Calculated properties

formula	symmetry	functional	remark	total spin moment per formula unit [μB]
Mn2SbO6	P42/mnm	DFT (PBE)	-	0.00
CrGa2O5	P-1, No. 2	r2SCAN+U	the magnetic order is undecided	2.0
AlTlS2	I-4m2, No. 119	r2SCAN+rVV10	-	0.00
RuPuB4	Cmmm, No. 65	DFT (PBEsol)	not the ground state	4.51
GdO2	C2/m, No. 12	PBEsol+SOC	other calculations of this phase find no net moment	6.95
Cu3Ge2Si3P6	I-43m, No. 217	r2SCAN meta-GGA	-	0.00
VCoKF6	C2/c, No. 15	PBE+U	-	0.00
gaspéite (NiCO3)	-	PBE0	in its own antiferromagnetic order	0.00
CaBaTe2	R-3m, No. 166	r2SCAN+rVV10	-	0.00
PbSO4	P3221	r2SCAN meta-GGA	-	0.00
Al2Si2O5(OH)4	Cc	r2SCAN+D4	-	0.00
Li5Bi4S9	I4/mmm	r2SCAN+rVV10	-	0.00
SnFe6Ge	P4/mmm, No. 123	r2SCAN meta-GGA	-	15.62
In4Ge5Se4Br2	R-3m, No. 166	r2SCAN+rVV10	-	0.00
Co3Se4	C2/m	r2SCAN meta-GGA	other calculations of this phase find no net moment	1.69
ScMn6Ge6	P6/mmm	r2SCAN meta-GGA	-	0.00
EuTiSi2O7	Cmcm	PBE+U	another spin order may be lower	7.00
Nb3Pb2CsO10	P4/mmm, No. 123	HSE06 hybrid DFT	-	0.00
FeW	Cmmm, No. 65	DFT (PBEsol)	-	0.00
FeCuF4	Pbcn, No. 60	PBE+U	-	0.00
NaBaBr3	Pnma	r2SCAN meta-GGA	-	0.00
In3Te2	R-3m, No. 166	vdW-DF3-opt2	-	0.00
NiFeGe	P63/mmc, No. 194	r2SCAN meta-GGA	not the ground state	2.81
LaNaGe	Pnma, No. 62	r2SCAN meta-GGA	-	0.00
RbNaAl2(CN2)4	P21212	r2SCAN meta-GGA	-	0.00
BeOs2	I4/mmm, No. 139	DFT (PBE)	-	0.00
NaSrP	P-62m	r2SCAN+rVV10	-	0.00
RuCr2	P-3m1, No. 164	r2SCAN meta-GGA	doubtful; another spin order may be lower	2.09
WIrCoCu	F-43m	HSE06 hybrid DFT	doubtful; another spin order may be lower	1.09
Y2FeCo3	P63/mmc	r2SCAN meta-GGA	-	5.80
WTl2O4	C2, No. 5	r2SCAN meta-GGA	-	0.00
NaPtFeO3	Fddd	PBE+U	-	0.00